Task: estimate the SevenNet-0 (machine-learned potential) result for NaAgSn (P63/mmc).
Answer: volume of the conventional unit cell (6 atoms) 134.2 Å³

Task: estimate the r²SCAN result for CaFe$_2$SiP (I4mm, no. 107).
Answer: volume of the conventional unit cell (10 atoms) 153.6 Å³

Task: estimate the MS0 result for Ti$_4$IrAu (P4/mmm, no. 123).
Answer: volume of the conventional unit cell 96.46 Å³ and number of atoms in the cell 6

Q: What does r²SCAN give for NaMgAsO$_4$ (I$\bar{4}$, no. 82)?
A: The volume of the conventional unit cell (14 atoms) is 211.7 Å³.

Task: estimate the r²SCAN+rVV10 result for LaIrGe (P4/nmm, no. 129).
Answer: volume of the conventional unit cell (Z = 2) 130.5 Å³

Task: estimate the DFT-LDA result for Tl$_2$In$_2$IClBr$_2$ (P4mm, no. 99).
Answer: volume of the conventional unit cell 235.7 Å³ and number of atoms in the cell 8

Q: What does r²SCAN give for NiCu$_3$ (Cmmm, no. 65)?
A: The volume of the conventional unit cell is 89.60 Å³ and the number of atoms in the cell is 8.

Task: estimate the r²SCAN+rVV10 result for Pd4BiSb12 (Im-3).
Answer: volume of the conventional unit cell 855.8 Å³ and number of atoms in the cell 34

Q: What does r²SCAN+rVV10 give for Mg$_2$WSe$_4$ (P2, no. 3)?
A: The volume of the conventional unit cell is 1361 Å³ and the number of atoms in the cell is 56.

Q: What does revTPSS give for alpha-Na2B4O7 (P-1)?
A: The volume of the conventional unit cell (Z = 4) is 607.4 Å³.

Q: What does SevenNet-0 (machine-learned potential) give for BaHfNi$_4$Al$_6$ (P6/mmm, no. 191)?
A: The volume of the conventional unit cell is 195.5 Å³ and the number of atoms in the cell is 12.

Q: What does r²SCAN give for Be$_3$ZnSe$_4$ (P$\bar{4}$3m, no. 215)?
A: The volume of the conventional unit cell is 148.4 Å³, the number of atoms in the cell is 8 and the volume per atom is 18.55 Å³.

Q: What does GGA-PBEsol give for Sc$_2$Pt$_3$Pd$_3$ (Pmmm, no. 47)?
A: The volume of the conventional unit cell (8 atoms) is 123.0 Å³ and the volume per atom is 15.38 Å³.

Task: estimate the r²SCAN result for Ba3Ta4NbO15 (P4/mbm).
Answer: volume of the conventional unit cell (Z = 2) 636.2 Å³

Q: What does GGA-PBEsol give for Cu$_2$HgSnS$_3$Te (Cm, no. 8)?
A: The volume of the conventional unit cell is 364.5 Å³, the number of atoms in the cell is 16 and the volume per atom is 22.78 Å³.

Q: What does r²SCAN give for La$_2$SeF$_4$ (R$\bar{3}$m, no. 166)?
A: The volume of the conventional unit cell (hexagonal axes, Z = 3) is 353.6 Å³ and the volume per atom is 16.84 Å³.

Q: What does GGA-PBEsol give for LuOBr (P4/nmm)?
A: The volume of the conventional unit cell (6 atoms) is 118.1 Å³ and the volume per atom is 19.68 Å³.

Q: What does PET-OMat-S (machine-learned potential) give for Fe6SnGe2Si3 (P3m1)?
A: The volume of the conventional unit cell is 169.2 Å³ and the number of formula units Z is 1.

Q: What does r²SCAN+rVV10 give for ordered Hg$_{0.4}$Zn$_{0.6}$O (Pc, no. 7)?
A: The volume of the conventional unit cell is 534.8 Å³, the number of atoms in the cell is 40 and the volume per atom is 13.37 Å³.

Task: estimate the GGA-PBEsol result for MgCdAg$_2$ (P4/mmm, no. 123).
Answer: volume of the conventional unit cell 71.54 Å³ and number of formula units Z 1

Q: What does PET-OMat-S (machine-learned potential) give for ZrPt$_2$Ge$_3$ (Pm, no. 6) (remark: doubtful: it relaxed to a cell whose proportions differ from the given one's by over 8%)?
A: The volume of the conventional unit cell (Z = 1) is 118.0 Å³.

Q: What does r²SCAN+U give for double perovskite Ba$_2$NiMoO$_6$?
A: The volume of the conventional unit cell is 525.2 Å³ and the number of atoms in the cell is 40.

Task: estimate the GGA-PBEsol result for HfZr2TiO8 (C222).
Answer: volume of the conventional unit cell 321.1 Å³ and number of atoms in the cell 24

Q: What does revTPSS give for CaI$_2$ (calcium iodide) (P$\bar{3}$m1, no. 164) (remark: it relaxed far from the starting structure)?
A: The volume of the conventional unit cell is 155.5 Å³ and the number of atoms in the cell is 3.

Task: estimate the r²SCAN result for ordered InAs$_{0.875}$Sb$_{0.125}$ (P$\bar{4}$m2, no. 115).
Answer: volume of the conventional unit cell (16 atoms) 469.1 Å³

Q: What does GGA-PBEsol give for ordered GaP$_{0.5}$Sb$_{0.5}$ (P4/mmm, no. 123)?
A: The volume of the conventional unit cell is 80.24 Å³ and the number of atoms in the cell is 4.

Task: estimate the r²SCAN result for Mn$_2$In$_9$ (P2$_1$/c, no. 14).
Answer: volume of the conventional unit cell 520.3 Å³ and number of atoms in the cell 22

Task: estimate the r²SCAN result for V$_5$Ni$_7$ (C2/m, no. 12).
Answer: volume of the conventional unit cell (24 atoms) 274.1 Å³

Q: What does GGA-PBEsol give for NbVTcRu (F$\bar{4}$3m, no. 216)?
A: The volume of the conventional unit cell is 230.9 Å³ and the number of formula units Z is 4.

Task: estimate the GGA-PBEsol result for InAl$_2$N$_3$ (Imm2, no. 44).
Answer: volume of the conventional unit cell (Z = 2) 143.0 Å³ and volume per atom 11.92 Å³

Q: What does rev-vdW-DF2 give for AlB2-type yttrium diboride (P6/mmm, no. 191)?
A: The volume of the conventional unit cell is 36.00 Å³ and the number of formula units Z is 1.

Q: What does r²SCAN+U give for Ba2NbMoO6 (P42/mmc)?
A: The volume of the conventional unit cell is 557.6 Å³, the number of formula units Z is 4 and the volume per atom is 13.94 Å³.